orthorhombic SrRhAg intermetallic in Imma, #74 / DFT-r2SCAN / volume-normalised absorption cross-section of a small spherical particle in water over 400–700 nm: 20 μm²/μm³ / volume-normalised absorption cross-section of a small spherical particle in water over 700–1350 nm: 5.0 μm²/μm³
tetragonal TiFe₂Pt intermetallic in P4/mmm, #123 / DFT-r2SCAN / volume-normalised absorption cross-section of a small spherical particle in water over 400–700 nm: 9.9 μm²/μm³ / volume-normalised absorption cross-section of a small spherical particle in water over 700–1350 nm: 3.2 μm²/μm³
orthorhombic YAl intermetallic in Cmcm, #63 / DFT-r2SCAN / volume-normalised absorption cross-section of a small spherical particle in water over 400–700 nm: 23 μm²/μm³ / volume-normalised absorption cross-section of a small spherical particle in water over 700–1350 nm: 7.2 μm²/μm³
Zr2PdH2 in I4/mmm / DFT-r2SCAN / volume-normalised absorption cross-section of a small spherical particle in water over 400–700 nm: 23 μm²/μm³ / volume-normalised absorption cross-section of a small spherical particle in water over 700–1350 nm: 7.3 μm²/μm³
tetragonal Al₂Cu₂Pt₂TiSc in P4̄m2, #115 / DFT-r2SCAN / volume-normalised absorption cross-section of a small spherical particle in water over 400–700 nm: 16 μm²/μm³ / volume-normalised absorption cross-section of a small spherical particle in water over 700–1350 nm: 3.9 μm²/μm³
monoclinic Pd₄CuSb (palladium copper antimonide) in C2/m, #12 / DFT-r2SCAN / volume-normalised absorption cross-section of a small spherical particle in water over 400–700 nm: 21 μm²/μm³ / volume-normalised absorption cross-section of a small spherical particle in water over 700–1350 nm: 4.6 μm²/μm³
tetragonal V₃S₂ (vanadium sulfide) in I4/mmm, #139 / r²SCAN+rVV10 / volume-normalised absorption cross-section of a small spherical particle in water over 400–700 nm: 13 μm²/μm³ / volume-normalised absorption cross-section of a small spherical particle in water over 700–1350 nm: 5.2 μm²/μm³
Li5Hg3 in Cmmm / DFT-r2SCAN / volume-normalised absorption cross-section of a small spherical particle in water over 400–700 nm: 16 μm²/μm³ / volume-normalised absorption cross-section of a small spherical particle in water over 700–1350 nm: 2.4 μm²/μm³
Hf2Ir5GaB2 in P4/mbm / DFT-r2SCAN / volume-normalised absorption cross-section of a small spherical particle in water over 400–700 nm: 11 μm²/μm³ / volume-normalised absorption cross-section of a small spherical particle in water over 700–1350 nm: 3.5 μm²/μm³
orthorhombic Ag₂Au₈Si (silver gold silicide) in Imm2, #44 / DFT-r2SCAN / volume-normalised absorption cross-section of a small spherical particle in water over 400–700 nm: 24 μm²/μm³ / volume-normalised absorption cross-section of a small spherical particle in water over 700–1350 nm: 2.6 μm²/μm³
Sn4BiSbTe2 in P2/m / r²SCAN+rVV10 / volume-normalised absorption cross-section of a small spherical particle in water over 400–700 nm: 7.4 μm²/μm³ / volume-normalised absorption cross-section of a small spherical particle in water over 700–1350 nm: 2.3 μm²/μm³
monoclinic Ca₂Pd₆InB (calcium palladium indium boride) in C2/m, #12 / DFT-r2SCAN / volume-normalised absorption cross-section of a small spherical particle in water over 400–700 nm: 21 μm²/μm³ / volume-normalised absorption cross-section of a small spherical particle in water over 700–1350 nm: 6.8 μm²/μm³
monoclinic YScZn₃ intermetallic in C2/m, #12 / DFT-r2SCAN / volume-normalised absorption cross-section of a small spherical particle in water over 400–700 nm: 20 μm²/μm³ / volume-normalised absorption cross-section of a small spherical particle in water over 700–1350 nm: 3.9 μm²/μm³
orthorhombic BaRh₂Al₃ intermetallic in Cmcm, #63 / DFT-r2SCAN / volume-normalised absorption cross-section of a small spherical particle in water over 400–700 nm: 23 μm²/μm³ / volume-normalised absorption cross-section of a small spherical particle in water over 700–1350 nm: 6.4 μm²/μm³
Rh7Bi4S4 in C2/m / DFT-r2SCAN / volume-normalised absorption cross-section of a small spherical particle in water over 400–700 nm: 14 μm²/μm³ / volume-normalised absorption cross-section of a small spherical particle in water over 700–1350 nm: 5.4 μm²/μm³
cubic MnNiCuAl intermetallic in F4̄3m, #216 / DFT-r2SCAN / volume-normalised absorption cross-section of a small spherical particle in water over 400–700 nm: 24 μm²/μm³ / volume-normalised absorption cross-section of a small spherical particle in water over 700–1350 nm: 6.6 μm²/μm³
tetragonal MnRu₂Zn intermetallic in P4/mmm, #123 / DFT-r2SCAN / volume-normalised absorption cross-section of a small spherical particle in water over 400–700 nm: 12 μm²/μm³ / volume-normalised absorption cross-section of a small spherical particle in water over 700–1350 nm: 3.2 μm²/μm³
Y4Ni3In16 in P4/mmm / DFT-r2SCAN / volume-normalised absorption cross-section of a small spherical particle in water over 400–700 nm: 12 μm²/μm³ / volume-normalised absorption cross-section of a small spherical particle in water over 700–1350 nm: 3.9 μm²/μm³
IrPdPt in C2/m / DFT-r2SCAN / volume-normalised absorption cross-section of a small spherical particle in water over 400–700 nm: 8.2 μm²/μm³ / volume-normalised absorption cross-section of a small spherical particle in water over 700–1350 nm: 1.6 μm²/μm³
cubic Co₂AuS₄ (cobalt gold sulfide) in Fd3̄m, #227 / DFT-r2SCAN / volume-normalised absorption cross-section of a small spherical particle in water over 400–700 nm: 16 μm²/μm³ / volume-normalised absorption cross-section of a small spherical particle in water over 700–1350 nm: 3.8 μm²/μm³
cubic Sc₃ZrN₃ (scandium zirconium nitride) in I4̄3m, #217 / DFT-r2SCAN / volume-normalised absorption cross-section of a small spherical particle in water over 400–700 nm: 24 μm²/μm³ / volume-normalised absorption cross-section of a small spherical particle in water over 700–1350 nm: 10 μm²/μm³
trigonal MgLa₃P₂N₆ in P3̄m1, #164 / DFT-r2SCAN / volume-normalised absorption cross-section of a small spherical particle in water over 400–700 nm: 3.9 μm²/μm³ / volume-normalised absorption cross-section of a small spherical particle in water over 700–1350 nm: 7.3 μm²/μm³
orthorhombic Ta₄NbMo₃ intermetallic in Pmmm, #47 / DFT-r2SCAN / volume-normalised absorption cross-section of a small spherical particle in water over 400–700 nm: 13 μm²/μm³ / volume-normalised absorption cross-section of a small spherical particle in water over 700–1350 nm: 4.3 μm²/μm³
monoclinic Ca₂MgRh₂Sn₃ intermetallic in Cm, #8 / DFT-r2SCAN / volume-normalised absorption cross-section of a small spherical particle in water over 400–700 nm: 20 μm²/μm³ / volume-normalised absorption cross-section of a small spherical particle in water over 700–1350 nm: 7.6 μm²/μm³